[DFT (r2SCAN)] orthorhombic Ba2Ga3Al [#69]: states at the Fermi level per eV per atom of its element (Ba 5d) = 0.56, states at the Fermi level per eV per atom of its element (Ga 4s) = 0.005, states at the Fermi level per eV per atom of its element (Ga 4p) = 0.57, states at the Fermi level per eV per atom of its element (Al 3p) = 0.54